crystal  symmetry  case  method  remark  result
Ba2ZrTiN4  P4mm  holes  HSE06 with spin–orbit coupling  -  600 K Seebeck coefficient when doped to 1e+18 carriers per cubic centimeter 682 μV K⁻¹; 600 K Seebeck coefficient when doped to 1e+19 carriers per cubic centimeter 485 μV K⁻¹; 600 K Seebeck coefficient when doped to 1e+20 carriers per cubic centimeter 298 μV K⁻¹; 600 K Seebeck coefficient when doped to 1e+21 carriers per cubic centimeter 150 μV K⁻¹
DyNiSb  No. 216  electrons as charge carriers  r2SCAN with spin–orbit coupling  The undoped crystal's own electrons and holes change the coefficient by 10 μV/K or more up to 10¹⁹ per cm³ at 600 K and up to 10²⁰ at 900 K, and the second set's often at heavier doping and lower temperature too. Those values, of which some even have their sign reversed, hang on the gap, and on giving electrons and holes the same relaxation time. In the DFT code and without spin-orbit coupling, HSE06 gives these bands a gap of 0.45 eV  600 K Seebeck coefficient when doped to 1e+18 carriers per cubic centimeter -29 μV K⁻¹; 600 K Seebeck coefficient when doped to 1e+19 carriers per cubic centimeter -394 μV K⁻¹; 600 K Seebeck coefficient when doped to 1e+20 carriers per cubic centimeter -292 μV K⁻¹; 600 K Seebeck coefficient when doped to 1e+21 carriers per cubic centimeter -111 μV K⁻¹
Mg$_3$ZnO$_4$  No. 47  electrons as charge carriers  r2SCAN with spin–orbit coupling  -  600 K Seebeck coefficient when doped to 1e+18 carriers per cubic centimeter -444 μV K⁻¹; 600 K Seebeck coefficient when doped to 1e+19 carriers per cubic centimeter -251 μV K⁻¹; 600 K Seebeck coefficient when doped to 1e+20 carriers per cubic centimeter -92 μV K⁻¹
SmPdAs  No. 186  holes in the valence band  r2SCAN with spin–orbit coupling  The undoped crystal's own electrons and holes change the coefficient by 10 μV/K or more up to 10²⁰ per cm³ at 300 K, up to 10²⁰ at 600 K and up to 10²¹ at 900 K, and the second set's often at heavier doping and lower temperature too. Those values, of which some even have their sign reversed, hang on the overlap, and on giving electrons and holes the same relaxation time. r2SCAN can close a real gap. In the DFT code and without spin-orbit coupling, HSE06 gives these bands no gap  600 K Seebeck coefficient when doped to 1e+18 carriers per cubic centimeter -12 μV K⁻¹; 600 K Seebeck coefficient when doped to 1e+19 carriers per cubic centimeter -12 μV K⁻¹; 600 K Seebeck coefficient when doped to 1e+20 carriers per cubic centimeter -6 μV K⁻¹; 600 K Seebeck coefficient when doped to 1e+21 carriers per cubic centimeter 30 μV K⁻¹
CaTi$_2$O$_5$  No. 55  holes in the valence band  HSE06 with spin–orbit coupling  -  600 K Seebeck coefficient when doped to 1e+18 carriers per cubic centimeter 810 μV K⁻¹; 600 K Seebeck coefficient when doped to 1e+19 carriers per cubic centimeter 612 μV K⁻¹; 600 K Seebeck coefficient when doped to 1e+20 carriers per cubic centimeter 414 μV K⁻¹; 600 K Seebeck coefficient when doped to 1e+21 carriers per cubic centimeter 220 μV K⁻¹
ZnTiTeO6  P-31c  electrons  r2SCAN with spin–orbit coupling  -  600 K Seebeck coefficient when doped to 1e+18 carriers per cubic centimeter -650 μV K⁻¹; 600 K Seebeck coefficient when doped to 1e+19 carriers per cubic centimeter -452 μV K⁻¹; 600 K Seebeck coefficient when doped to 1e+20 carriers per cubic centimeter -261 μV K⁻¹; 600 K Seebeck coefficient when doped to 1e+21 carriers per cubic centimeter -102 μV K⁻¹
Hg$_5$Te$_4$S  No. 160  holes in the valence band  r2SCAN with spin–orbit coupling  The undoped crystal's own electrons and holes change the coefficient by 10 μV/K or more up to 10¹⁹ per cm³ at 300 K, up to 10²⁰ at 600 K and up to 10²⁰ at 900 K, and the second set's often at heavier doping and lower temperature too. Those values, of which some even have their sign reversed, hang on the gap, and on giving electrons and holes the same relaxation time. r2SCAN usually makes a gap too narrow  600 K Seebeck coefficient when doped to 1e+19 carriers per cubic centimeter 34 μV K⁻¹; 600 K Seebeck coefficient when doped to 1e+20 carriers per cubic centimeter 127 μV K⁻¹; 600 K Seebeck coefficient when doped to 1e+21 carriers per cubic centimeter 51 μV K⁻¹
KCu$_3$Se$_2$  No. 12  holes in the valence band  HSE06 with spin–orbit coupling  -  600 K Seebeck coefficient when doped to 1e+18 carriers per cubic centimeter 634 μV K⁻¹; 600 K Seebeck coefficient when doped to 1e+19 carriers per cubic centimeter 436 μV K⁻¹; 600 K Seebeck coefficient when doped to 1e+20 carriers per cubic centimeter 238 μV K⁻¹; 600 K Seebeck coefficient when doped to 1e+21 carriers per cubic centimeter 79 μV K⁻¹
maricite-type AgMgVO$_4$  -  electrons as charge carriers  HSE06 with spin–orbit coupling  -  600 K Seebeck coefficient when doped to 1e+18 carriers per cubic centimeter -684 μV K⁻¹; 600 K Seebeck coefficient when doped to 1e+19 carriers per cubic centimeter -487 μV K⁻¹; 600 K Seebeck coefficient when doped to 1e+20 carriers per cubic centimeter -298 μV K⁻¹; 600 K Seebeck coefficient when doped to 1e+21 carriers per cubic centimeter -154 μV K⁻¹
BaCaSi  Pnma  electrons  r2SCAN with spin–orbit coupling  The undoped crystal's own electrons and holes change the coefficient by 10 μV/K or more up to 10¹⁸ per cm³ at 600 K and up to 10¹⁹ at 900 K, and the second set's often at heavier doping and lower temperature too. Those values hang on the gap, and on giving electrons and holes the same relaxation time. r2SCAN usually makes a gap too narrow. HSE06 gives these bands a gap of 0.68 eV  600 K Seebeck coefficient when doped to 1e+18 carriers per cubic centimeter -339 μV K⁻¹; 600 K Seebeck coefficient when doped to 1e+19 carriers per cubic centimeter -272 μV K⁻¹; 600 K Seebeck coefficient when doped to 1e+20 carriers per cubic centimeter -124 μV K⁻¹; 600 K Seebeck coefficient when doped to 1e+21 carriers per cubic centimeter -61 μV K⁻¹
LaYO3  P21/m  holes  HSE06 with spin–orbit coupling  -  600 K Seebeck coefficient when doped to 1e+18 carriers per cubic centimeter 790 μV K⁻¹; 600 K Seebeck coefficient when doped to 1e+19 carriers per cubic centimeter 591 μV K⁻¹; 600 K Seebeck coefficient when doped to 1e+20 carriers per cubic centimeter 393 μV K⁻¹; 600 K Seebeck coefficient when doped to 1e+21 carriers per cubic centimeter 195 μV K⁻¹
MgTa$_2$O$_6$ (magnesium ditantalate)  No. 60  holes in the valence band  HSE06 with spin–orbit coupling  The holes are so heavy that they may hop rather than move in bands, which the calculation assumes  600 K Seebeck coefficient when doped to 1e+18 carriers per cubic centimeter 837 μV K⁻¹; 600 K Seebeck coefficient when doped to 1e+19 carriers per cubic centimeter 638 μV K⁻¹; 600 K Seebeck coefficient when doped to 1e+20 carriers per cubic centimeter 440 μV K⁻¹; 600 K Seebeck coefficient when doped to 1e+21 carriers per cubic centimeter 245 μV K⁻¹
TbRhSi3  I4mm  holes  HSE  -  600 K Seebeck coefficient when doped to 1e+18 carriers per cubic centimeter 3 μV K⁻¹; 600 K Seebeck coefficient when doped to 1e+19 carriers per cubic centimeter 3 μV K⁻¹; 600 K Seebeck coefficient when doped to 1e+20 carriers per cubic centimeter 3 μV K⁻¹; 600 K Seebeck coefficient when doped to 1e+21 carriers per cubic centimeter 2 μV K⁻¹
Ba4BiAsO  I4mm  electrons  HSE06 with spin–orbit coupling  -  600 K Seebeck coefficient when doped to 1e+18 carriers per cubic centimeter -435 μV K⁻¹; 600 K Seebeck coefficient when doped to 1e+19 carriers per cubic centimeter -245 μV K⁻¹; 600 K Seebeck coefficient when doped to 1e+20 carriers per cubic centimeter -97 μV K⁻¹
AgBO$_2$ (silver metaborate)  No. 9  holes in the valence band  r2SCAN with spin–orbit coupling  -  600 K Seebeck coefficient when doped to 1e+18 carriers per cubic centimeter 659 μV K⁻¹; 600 K Seebeck coefficient when doped to 1e+19 carriers per cubic centimeter 461 μV K⁻¹; 600 K Seebeck coefficient when doped to 1e+20 carriers per cubic centimeter 265 μV K⁻¹; 600 K Seebeck coefficient when doped to 1e+21 carriers per cubic centimeter 87 μV K⁻¹
Sc$_2$Te$_3$ (scandium sesquitelluride)  No. 11  electrons as charge carriers  r2SCAN with spin–orbit coupling  The undoped crystal's own electrons and holes change the coefficient by 10 μV/K or more up to 10¹⁸ per cm³ at 300 K, up to 10¹⁹ at 600 K and up to 10²⁰ at 900 K, and the second set's often at heavier doping and lower temperature too. Those values, of which some even have their sign reversed, hang on the gap, and on giving electrons and holes the same relaxation time. r2SCAN usually makes a gap too narrow. HSE06 gives these bands a gap of 0.56 eV  600 K Seebeck coefficient when doped to 1e+18 carriers per cubic centimeter 40 μV K⁻¹; 600 K Seebeck coefficient when doped to 1e+19 carriers per cubic centimeter -139 μV K⁻¹; 600 K Seebeck coefficient when doped to 1e+20 carriers per cubic centimeter -276 μV K⁻¹; 600 K Seebeck coefficient when doped to 1e+21 carriers per cubic centimeter -107 μV K⁻¹
BaSe$_3$ (barium triselenide)  No. 113  holes in the valence band  HSE06 with spin–orbit coupling  -  600 K Seebeck coefficient when doped to 1e+18 carriers per cubic centimeter 772 μV K⁻¹; 600 K Seebeck coefficient when doped to 1e+19 carriers per cubic centimeter 574 μV K⁻¹; 600 K Seebeck coefficient when doped to 1e+20 carriers per cubic centimeter 380 μV K⁻¹; 600 K Seebeck coefficient when doped to 1e+21 carriers per cubic centimeter 200 μV K⁻¹
K$_4$BeP$_2$  No. 166  holes in the valence band  r2SCAN with spin–orbit coupling  -  600 K Seebeck coefficient when doped to 1e+18 carriers per cubic centimeter 814 μV K⁻¹; 600 K Seebeck coefficient when doped to 1e+19 carriers per cubic centimeter 615 μV K⁻¹; 600 K Seebeck coefficient when doped to 1e+20 carriers per cubic centimeter 417 μV K⁻¹; 600 K Seebeck coefficient when doped to 1e+21 carriers per cubic centimeter 216 μV K⁻¹
Bi$_2$O$_2$Te (bismuth oxytelluride)  No. 139  holes in the valence band  HSE06 with spin–orbit coupling  -  600 K Seebeck coefficient when doped to 1e+18 carriers per cubic centimeter -10 μV K⁻¹; 600 K Seebeck coefficient when doped to 1e+19 carriers per cubic centimeter 18 μV K⁻¹; 600 K Seebeck coefficient when doped to 1e+20 carriers per cubic centimeter 157 μV K⁻¹; 600 K Seebeck coefficient when doped to 1e+21 carriers per cubic centimeter 56 μV K⁻¹
InF (indium(I) fluoride)  No. 129  holes in the valence band  r2SCAN with spin–orbit coupling  The undoped crystal's own electrons and holes change the coefficient by 10 μV/K or more up to 10²¹ per cm³ at 300 K, up to 10²¹ at 600 K and up to 10²¹ at 900 K, and the second set's often at heavier doping and lower temperature too. Those values, of which some even have their sign reversed, hang on the overlap, and on giving electrons and holes the same relaxation time. r2SCAN can close a real gap. HSE06 gives these bands no gap  600 K Seebeck coefficient when doped to 1e+18 carriers per cubic centimeter -14 μV K⁻¹; 600 K Seebeck coefficient when doped to 1e+19 carriers per cubic centimeter -14 μV K⁻¹; 600 K Seebeck coefficient when doped to 1e+20 carriers per cubic centimeter -14 μV K⁻¹; 600 K Seebeck coefficient when doped to 1e+21 carriers per cubic centimeter -4 μV K⁻¹
defect chalcopyrite HgAl$_2$Se$_4$  -  holes in the valence band  r2SCAN with spin–orbit coupling  -  600 K Seebeck coefficient when doped to 1e+18 carriers per cubic centimeter 760 μV K⁻¹; 600 K Seebeck coefficient when doped to 1e+19 carriers per cubic centimeter 562 μV K⁻¹; 600 K Seebeck coefficient when doped to 1e+20 carriers per cubic centimeter 366 μV K⁻¹; 600 K Seebeck coefficient when doped to 1e+21 carriers per cubic centimeter 183 μV K⁻¹
La$_2$GeWO$_8$  No. 82  holes in the valence band  HSE06 with spin–orbit coupling  -  600 K Seebeck coefficient when doped to 1e+18 carriers per cubic centimeter 830 μV K⁻¹; 600 K Seebeck coefficient when doped to 1e+19 carriers per cubic centimeter 632 μV K⁻¹; 600 K Seebeck coefficient when doped to 1e+20 carriers per cubic centimeter 433 μV K⁻¹; 600 K Seebeck coefficient when doped to 1e+21 carriers per cubic centimeter 236 μV K⁻¹
clinopyroxene zinc metasilicate  No. 15  holes in the valence band  HSE06 with spin–orbit coupling  -  600 K Seebeck coefficient when doped to 1e+18 carriers per cubic centimeter 816 μV K⁻¹; 600 K Seebeck coefficient when doped to 1e+19 carriers per cubic centimeter 618 μV K⁻¹; 600 K Seebeck coefficient when doped to 1e+20 carriers per cubic centimeter 421 μV K⁻¹; 600 K Seebeck coefficient when doped to 1e+21 carriers per cubic centimeter 230 μV K⁻¹
LaAuO  No. 129  electrons as charge carriers  HSE06 with spin–orbit coupling  -  600 K Seebeck coefficient when doped to 1e+18 carriers per cubic centimeter -227 μV K⁻¹; 600 K Seebeck coefficient when doped to 1e+19 carriers per cubic centimeter -332 μV K⁻¹; 600 K Seebeck coefficient when doped to 1e+20 carriers per cubic centimeter -181 μV K⁻¹; 600 K Seebeck coefficient when doped to 1e+21 carriers per cubic centimeter -29 μV K⁻¹